DFT results

compound & symmetry & theory & result \\
\hline
Pt4AuIn & P2_1/m & r2SCAN meta-GGA & unit cell volume (12 atoms) 195.1 Å³ \\
W2Mo3 & C2/m & DFT (PBEsol) & unit cell volume 154.7 Å³; number of atoms in the cell 10 \\
FePt2Ni & P4/mmm & EAM (force field) & unit cell volume (Z = 1) 50.90 Å³ \\
B3N2As & C222 & revTPSS & unit cell volume 198.6 Å³; number of formula units Z 4 \\
Bi4Si3O12 & I-43d & r2SCAN meta-GGA & unit cell volume (Z = 4) 1097 Å³; volume per atom 14.43 Å³ \\
Sr2NbAuO6 & Fm-3m & DFT (PBE) & unit cell volume (40 atoms) 562.6 Å³ \\
Sr & Fm-3m & MS2 & unit cell volume 221.0 Å³; number of atoms in the cell 4 \\
Sc5RhGa4 & P4/mmm & r2SCAN meta-GGA & unit cell volume (10 atoms) 182.4 Å³ \\
Ba2PdSe & R-3m & r²SCAN+rVV10 & unit cell volume (hexagonal axes) 419.7 Å³; number of atoms in the cell 12 \\
Al2(CN2)3 & R-3c & HSE06 hybrid DFT & unit cell volume (hexagonal axes) 705.5 Å³; number of atoms in the cell 66 \\
CsTlClF2 & Imm2 & PET-MAD-S 1.6 (machine-learned potential) & unit cell volume (20 atoms) 519.8 Å³ \\
SrZn2P2 & I4/mmm & HSE06 hybrid DFT & unit cell volume (Z = 2) 202.4 Å³ \\
FePt2Ni3 & P4/mmm & PET-OMat-S (machine-learned potential) & unit cell volume (Z = 1) 76.28 Å³ \\
anatase hafnium oxide & - & DFT-LDA & unit cell volume 159.7 Å³; number of atoms in the cell 12; volume per atom 13.31 Å³ \\
potassium thioarsenite (K3AsS3) & P2_13 & r²SCAN+rVV10 & unit cell volume (Z = 4) 803.0 Å³ \\
tungsten dioxide (WO2) & C2/c & HSE06+D3(BJ) & unit cell volume 129.8 Å³; number of formula units Z 4 \\
hexagonal ZrP & P63/mmc & r2SCAN meta-GGA & unit cell volume 149.7 Å³; number of formula units Z 4 \\
cadmium sulfide (CdS) & P6_3/mmc & DFT (PBE) & unit cell volume (4 atoms) 84.33 Å³; volume per atom 21.08 Å³ \\
CePtSi & I4_1md & r2SCAN meta-GGA & unit cell volume 256.4 Å³; number of formula units Z 4 \\
TiWCuNi & F-43m & PET-OMat-S (machine-learned potential) & unit cell volume 220.6 Å³; number of atoms in the cell 16 \\
NaHg2GaO4 & I-42m & DFT (PBEsol) & unit cell volume 244.7 Å³; number of atoms in the cell 16 \\
Ge3SSeTe & P3m1 & DFT (PBEsol) & unit cell volume 133.9 Å³; number of formula units Z 1 \\
W3CuAl2 & P2/m & PET-OMat-S (machine-learned potential) & unit cell volume 90.34 Å³; number of atoms in the cell 6 \\
Sr23CdSi8O40 & P4 & r2SCAN meta-GGA & unit cell volume (Z = 1) 1048 Å³ \\
GaSc3Se3Te3 & Pm & rVV10 & unit cell volume (Z = 1) 284.4 Å³ \\
LiYb2Cl6 & P-31m & r2SCAN meta-GGA & unit cell volume (Z = 1) 229.9 Å³ \\
La3CuGe3 & Imm2 & HISS & unit cell volume (14 atoms) 349.4 Å³ \\
ThGeWO7 & R3m & r2SCAN meta-GGA & unit cell volume (hexagonal axes) 724.8 Å³; number of formula units Z 3 \\
GaHfN2 & P2/m & r2SCAN meta-GGA & unit cell volume (80 atoms) 979.2 Å³ \\
Mg2CuAgAl2 & C2/m & EAM (force field) & unit cell volume (Z = 2) 213.9 Å³; volume per atom 17.82 Å³ \\
HfZrRuPtSnTe & Pmm2 & r2SCAN meta-GGA & unit cell volume 127.4 Å³; number of atoms in the cell 6; volume per atom 21.23 Å³ \\
Li3TaSe2Te2 & Cc & DFT (PBEsol) & unit cell volume (Z = 4) 1032 Å³ \\